Computed values

A (001)-oriented surface of lanthanum titanium oxide (La₃Ti₂O₇) [I4/mmm] (outermost layer O, subsurface La) was studied in r2SCAN meta-GGA, where its moment within spheres of topmost atoms (Ti) equals 0.36 μB.
The (011) surface of CuPt2F12 [P-1] (ending in F over F and F) was studied in r2SCAN+rVV10, where its moment within spheres of topmost atoms (Cu) equals 0.82 μB.